Simulation summary

r²SCAN run on PbSe2 (lead diselenide) (Fd-3m) finished: volume of the unit cell (Z = 16) = 1430 Å³